Calculated properties

crystal, symmetry, functional, remark, result
orthorhombic MnAsSiO, Pmma, HSE06, not the ground state, magnetic moment 4.43 μB per formula unit
Ba6FeCoC8, P-1, HSE06, another spin order may be lower, net magnetic moment 2.25 μB per formula unit
Ba2BiSbO6, R-3, PBE, -, net magnetic moment 0.00 μB per formula unit
orthorhombic Fe3Zn, Immm, r²SCAN, another spin order may be lower, net magnetic moment 7.84 μB per formula unit
clinopyroxene LiFeSi2O6, C2/c, HSE06, not the ground state, total magnetic moment 5.0 μB per formula unit
rhombohedral BiSn13PTe13, R3, HSEsol, -, magnetic moment 0.00 μB per formula unit
α-Cr2O3, -, r²SCAN, -, magnetic moment 0.00 μB per formula unit
rhombohedral Ca3Mg5S8, R-3m, r²SCAN, -, magnetic moment per formula unit 0.00 μB
orthorhombic ScHfZr, Cmcm, r²SCAN, -, magnetic moment per formula unit 0.00 μB
Y4Os2N, Fd-3m, r²SCAN, -, net moment per formula unit 0.00 μB
hexagonal NaEr2Hg6, P6/mmm, r²SCAN, 4f moments left out, total magnetic moment 0.00 μB/formula unit
AlB2-type ThNi2, -, r²SCAN, -, magnetic moment per formula unit 0.00 μB
monoclinic RbBiClF6, Pm, r²SCAN, -, magnetic moment 0.00 μB per formula unit
VRh2Ir, Cmcm, r²SCAN, -, net moment 0.00 μB/formula unit
tetragonal Ti2Co, I4/mmm, LDA, -, net magnetic moment 0.00 μB per formula unit
tetragonal MnRhPt6, I4/mmm, r²SCAN, -, net moment per formula unit 0.00 μB
tetragonal RaCdBiP, P4/nmm, r²SCAN+rVV10, -, net magnetic moment 0.00 μB/formula unit
trigonal Ac8Mg7Ir4, P-3, r²SCAN+rVV10, -, magnetic moment 0.00 μB/formula unit
GdScTiB6, P6mm, r²SCAN, -, net moment per formula unit 7.39 μB
orthorhombic Dy2SeS2, Immm, r²SCAN+rVV10, 4f moments left out, magnetic moment per formula unit 0.00 μB
monoclinic Sr2RuCdO6, C2/m, LAK, -, magnetic moment per formula unit 2.0 μB
monoclinic BeP2O6, C2, r²SCAN, -, magnetic moment 0.00 μB/formula unit
UTa2Nb2, R-3m, r²SCAN, -, total spin moment 1.68 μB/formula unit
hexagonal Ti3Ru3SiP2, P-62m, PBE, -, total magnetic moment 0.00 μB per formula unit
cubic MnPd, Pm-3m, rev-vdW-DF2, in its own antiferromagnetic order, net moment per formula unit 0.00 μB
FeZrS, F-43m, r²SCAN, -, total spin moment 0.00 μB/formula unit
orthorhombic Na2BeSi5O12, C222_1, r²SCAN, -, net moment 0.00 μB/formula unit
hexagonal Li2ZnGe3, P6_3mc, PBE, -, magnetic moment 0.00 μB per formula unit
cubic TiMnFeCo, F-43m, r²SCAN, -, magnetic moment per formula unit 5.0 μB
silver subfluoride (Ag2F), P-3m1, r²SCAN+D4, -, magnetic moment 0.00 μB per formula unit
monoclinic Li2CoCrO4, C2/m, WC, -, net magnetic moment 0.00 μB/formula unit
rhombohedral SrThO3, R3c, r²SCAN, -, net moment 0.00 μB/formula unit